Computed values

According to r²SCAN, Ti2PdPt9 (space group P4/mmm) has a mean interband ε2 from 800 to 2500 nm of 53.

According to r²SCAN, the (100) surface of MoCr2MnAl2 (space group P4mm) (ending in CrMnAl over MoCrAl) has a work function of 3.78 eV.

According to r²SCAN, KLi6TaO6 (space group R-3m) has a rms displacement along one axis at 0 K (K) of 0.061 Å, a rms displacement along one axis at 0 K (Li) of 0.076 Å, a rms displacement along one axis at 0 K (Ta) of 0.028 Å and a rms displacement along one axis at 0 K (O) of 0.055 Å.

At the r2SCAN+rVV10 level, Pt2Ba4I (space group R-3m) shows a states at the Fermi level of 0.45 per eV per atom.

According to r²SCAN, the 121Sb nuclear gamma resonance (NGR) spectrum of RhNiLaSbP (space group P4/nmm) has an isomer shift against InSb (Sb) of -0.07 mm/s, a quadrupole coupling (Sb) of 9.85 mm/s, a field gradient Vzz (Sb) of -22.5 ×10²¹ V/m² and a field gradient's asymmetry (Sb) of 0.00.

At the GGA-PBEsol level, Au5Pt (space group C2/m) (at a pressure of 4 GPa) shows a lowest optical phonon at the zone centre (negative if imaginary) of 65.87 cm⁻¹.

At the r²SCAN level, Zn2Au6Ni (space group C2/m) shows a colour CIELAB (L*) of 88, a colour CIELAB (a*) of -2, a colour CIELAB (b*) of 14 and a colour CIELAB (C*) of 14.

According to r²SCAN, GaZnCuSe3 (space group Cm) has an elastic constant (C46) of -8.9 GPa.

According to r2SCAN shifted to the HSE06 gap, Np2MgBa3O9 (space group P-3m1) has a refractive index at long wavelengths of 2.04, an electronic permittivity of 4.17, a refractive index at 589 nm of 2.11, a birefringence at long wavelengths of 0.044, a birefringence at 589 nm of 0.086 and an onset of direct absorption at 1 per μm of 2.65 eV.

According to r2SCAN + SOC, NaMgBeF5 (space group C2/c) has a r2SCAN gap with the coupling of 8.12 eV.

According to r2SCAN with HSE06 band edges, Zr_Hf in HfK2H6 (space group P-62m) (remark: further charges may be stable) has a transition level above valence band (0/-1) of 4.81 eV and a transition level below conduction band (0/-1) of 0.07 eV.

At the HSE06 level, Ba3Bi2P4O16 (space group C2/c) shows a calculated least direct gap of 5.54 eV, a calculated band gap with spin-orbit coupling of 4.75 eV and a calculated least direct gap with spin-orbit coupling of 4.75 eV.